Simulation summary

We ran HSE06 on potassium perrhenate in I4$_{1}$/a and found that its calculated band gap is 5.9 eV.

When Na$_{2}$ZnSi$_{2}$O$_{6}$ in Fdd2 is calculated with r2SCAN (remark: signs depend on the cell's orientation), the piezoelectric strain coefficient (d15) is -5.3 pC/N, the piezoelectric strain coefficient (d24) is 9.6 pC/N, the piezoelectric strain coefficient (d31) is -8.1 pC/N, the piezoelectric strain coefficient (d32) is 10.8 pC/N and the piezoelectric strain coefficient (d33) is 2.5 pC/N.

We ran r²SCAN+rVV10 on the (100) surface of SrThAsP in F-43m and found that its surface ionization energy is 4.1 eV.

We ran r2SCAN on LaMg$_{2}$Al$_{10}$ in Fmmm and found that its unscreened plasma energy of free electrons is 6.14 eV, its least unscreened plasma energy over polarisations is 5.57 eV, its lowest plasmon is 14.00 eV, its plasmonic quality −ε1/ε2 at 633 nm is 1.2, its sunlight absorbed by an opaque piece is 18 % and its daylight through a 10 nm film is 12 %.

When LaZrZn$_{2}$Sb$_{2}$ in P$\bar{3}$m1 is calculated with SevenNet-0 (machine-learned potential), the elastic constant C11 is 97.84 GPa, the elastic constant C12 is 79.96 GPa, the elastic constant C13 is 63.61 GPa, the elastic constant C33 is 81.38 GPa and the elastic constant C44 is 14.25 GPa.

We ran PET-MAD-S 1.6 (machine-learned potential) on Cd4ZnSTe4 in R3m (-0.5% biaxial strain in the (11-20) plane) and found that its volume is 32 Å³/atom.

When Mn3Pt2 in P4/mmm (on the lattice of Mn3Ni2) is calculated with PET-OMat-S (machine-learned potential) (remark: doubtful: it relaxed to a cell whose proportions differ from the given one's by over 8%), the lowest optical phonon at the zone centre (negative if imaginary) is 61.59 cm⁻¹.

We ran r2SCAN on La$_{2}$MgNi$_{3}$Ge$_{4}$ in P$\bar{4}$m2 and found that its nearest neighbours (Ni–Ge) is 2.41 Å, its nearest neighbours (Mg–Ge) is 2.60 Å and its nearest neighbours (La–Ge) is 3.20 Å.